First-principles data

Calculations on Cs2Sn2Cl5I in Amm2 (+2% biaxial strain in the (001) plane) with MACE-MPA-0 (machine-learned potential) yield an atomic volume of 40.0 Å³/atom.
Calculations on KFe3S2O14H6 in R-3m with r2SCAN+U yield a shear modulus of 39.6 GPa, a tensile modulus of 95.4 GPa, a Poisson ratio (ν) of 0.20, a calculated density of 3.12 g/cc, a bulk modulus of 48.8 GPa and a universal anisotropy index (5G_V/GR + KV/KR − 6) of 0.63. In the lab, KFe3S2O14H6 (R-3m) shows a density of 3.09 g/cm³ (jarosite).
With r2SCAN+U, we obtain for V3O5F in Pmn21 a Nv at 300 K of 4.6e+20 cm⁻³, a VB1–VB2 splitting in the spin channel of the VBM of 0.00 eV and a splitting between the highest spin-up and highest spin-down valence states of 1.66 eV.
With DFT-PBEsol, we obtain for V2CsS2O in P4/mmm a density of states within about 0.4 eV of the Fermi energy of 0.344 states/eV per atom and a maximum site-projected spin moment of 1.321 μ_B.